Crystal, Symmetry, Case, Theory, Result
ScHfTi2C4, P2/m, -, r2SCAN, ΔEf -0.89 eV/atom
CrBr2, "C2/m, #12", "(001) slab, Br termination above Cr, from the bulk band edges", HSE06, conduction band minimum below the vacuum level 3.48 eV